Computed values

r²SCAN+D3(BJ)-ATM gives Ag5Sn (R32) a cell volume (hexagonal axes, Z = 3) of 323.4 Å³.
r²SCAN+rVV10 gives BaPd2Sn (P6_3/mmc) a volume of the conventional unit cell of 204.0 Å³ and a number of atoms in the cell of 8.
DFT-r2SCAN predicts that LaBi5O9 (Cm) has a unit cell volume of 511.5 Å³ and a number of atoms in the cell of 30.
DFT-r2SCAN gives CrPd14Bi (P4/mmm) a conventional cell volume of 246.7 Å³ and a number of formula units Z of 1.
DFT-PBEsol predicts that Mn6RuPtN2 (P4/mmm) (remark: doubtful) has a cell volume (Z = 1) of 109.6 Å³ and a volume per atom of 10.96 Å³.
revTPSS gives W3MoC4 (Cmm2) a cell volume of 164.8 Å³, a number of formula units Z of 2 and a volume per atom of 10.30 Å³.
WC predicts that SrPbMgH6 (P3m1) has a unit-cell volume of 109.0 Å³ and a number of atoms in the cell of 9.
r²SCAN+D3(BJ) predicts that palladium diselenide (P6_3/mmc) has a unit cell volume (6 atoms) of 125.0 Å³ and a volume per atom of 20.83 Å³.
DFT-PBE predicts that NiCoPtAl3 (P4mm) has a unit-cell volume (Z = 1) of 77.18 Å³.
PET-OMAD-S (machine-learned potential) predicts that NiHI (P6_3/mmc) has a unit cell volume of 101.5 Å³, a number of formula units Z of 2 and a volume per atom of 16.91 Å³.
MACE-MPA-0 (machine-learned potential) gives In2AlPAs2 (P3m1) a volume of the unit cell of 158.2 Å³, a number of atoms in the cell of 6 and a volume per atom of 26.37 Å³.
r²SCAN+rVV10 gives Ca5Al2Sb6 (Pbam) a unit-cell volume of 751.7 Å³ and a number of atoms in the cell of 26.